First-principles data

chalcopyrite CdSiAs2 | r2SCAN+rVV10 | volume of the conventional unit cell 378.7 Å³ | number of atoms in the cell 16
monoclinic NbTa3C2 (Pm) | MACE-MPA-0 (machine-learned potential) | unit-cell volume 83.30 Å³ | number of formula units Z 1
antifluorite Rb2Se (Fm-3m) | GGA-PBE | unit cell volume (Z = 4) 541.0 Å³
orthorhombic W2InO6 (Ima2) | r²SCAN | conventional cell volume (Z = 4) 552.2 Å³
trigonal W2NiCoSb4 (P-3m1) | DFT-LDA | unit cell volume (Z = 1) 142.6 Å³
monoclinic Co2NiLi6O6F3 (P2_1/c) | r2SCAN+U | unit cell volume 289.4 Å³ | number of formula units Z 2
rhombohedral Ru2AlLaO6 (R3) | r²SCAN | volume of the unit cell (hexagonal axes, Z = 3) 333.7 Å³
monoclinic NH2TeF5 (P2_1) | r2SCAN+D4 | unit cell volume 217.6 Å³ | number of atoms in the cell 18
tetragonal HgAg2I4 | r2SCAN+rVV10 | cell volume V 508.5 Å³ | number of atoms in the cell 14 | volume per atom 36.32 Å³
tetragonal Co2YSi2 (I4/mmm) | MACE-MPA-0 (machine-learned potential) | volume of the conventional unit cell 147.5 Å³ | number of atoms in the cell 10
orthorhombic TiO2 (Pnma) | r²SCAN | unit cell volume 117.0 Å³ | number of atoms in the cell 12
orthorhombic ZrO2 (Pbca) | PET-OMat-S (machine-learned potential) | volume of the conventional unit cell 326.2 Å³ | number of formula units Z 8
monoclinic Pb4S3 (C2/m) | SevenNet-l3i5 (machine-learned potential) | unit cell volume (14 atoms) 398.3 Å³
orthorhombic SnGe2O6 (C222) | rigid-ion Morse (force field) | unit cell volume 345.7 Å³ | number of formula units Z 2
tetragonal NbTiCP (P4/mmm) | MACE-MPA-0 (machine-learned potential) | cell volume V 51.29 Å³ | number of atoms in the cell 4 | volume per atom 12.82 Å³
BaMgPF (P4/nmm) | GGA-PBEsol | cell volume (8 atoms) 172.3 Å³